{"compound": "B4 Cr1 Mn2", "space_group": "Immm", "method": "r²SCAN", "reflectance (λ = 450 nm) [%]": 49, "reflectance (λ = 550 nm) [%]": 53, "reflectance (λ = 633 nm) [%]": 53, "reflectance (λ = 650 nm) [%]": 53}